1. CuGaTeSe (#9): r²SCAN band gap's slope at 300 K (by thermal expansion) -0.14 meV/K, band gap's zero point shift (by thermal expansion) -22 meV, band gap's shift at 300 K (by thermal expansion) -50 meV
2. Tl2SiSe3 (#2): r²SCAN band gap's slope at 300 K (by vibrations at a fixed lattice) -0.59 meV/K, band gap's zero point shift (by vibrations at a fixed lattice) -94 meV, band gap's shift at 300 K (by vibrations at a fixed lattice) -233 meV